DFT-PBEsol predicts that Re2N in No. 194 has a cell volume (6 atoms) of 67.74 Å³ and a volume per atom of 11.29 Å³.

MACE-MPA-0 (machine-learned potential) predicts that CoPt in No. 62 has a volume of the conventional unit cell of 108.2 Å³ and a number of formula units Z of 4.

SevenNet-0 (machine-learned potential) gives YTaO4 (yttrium tantalate) in No. 12 a unit cell volume (24 atoms) of 375.2 Å³.

PET-OMAD-S (machine-learned potential) predicts that WGeO4 in No. 109 has a unit cell volume of 257.0 Å³, a number of formula units Z of 4 and a volume per atom of 10.71 Å³.

DFT-r2SCAN predicts that AgCu2Al in No. 139 has a cell volume V (8 atoms) of 108.8 Å³.

r2SCAN+rVV10 predicts that NiTe4 in No. 119 has a unit-cell volume (Z = 2) of 320.2 Å³.

r2SCAN+U predicts that K3FeO4 (potassium ferrate(V)) in No. 19 has a unit-cell volume of 539.2 Å³, a number of formula units Z of 4 and a volume per atom of 16.85 Å³.

DFT-PBEsol gives MgZnSnO4 in No. 74 a volume of the conventional unit cell (28 atoms) of 328.6 Å³ and a volume per atom of 11.74 Å³.

DFT-PBEsol predicts that antifluorite Na2Se in Fm-3m has a cell volume of 308.9 Å³ and a number of atoms in the cell of 12.

DFT-PBE predicts that Na11Zn4As3 in P-6m2 has a conventional cell volume (18 atoms) of 455.8 Å³.

DFT-r2SCAN gives MgZnSi2Sb2As2 in No. 5 a cell volume V of 408.0 Å³ and a number of atoms in the cell of 16.

HISS predicts that Ir4NiAu in No. 123 has a cell volume (Z = 1) of 83.23 Å³ and a volume per atom of 13.87 Å³.